At the r²SCAN level, Rh2CuSe4 (space group Fd-3m) shows a cell volume of 1094 Å³ and a number of formula units Z of 8.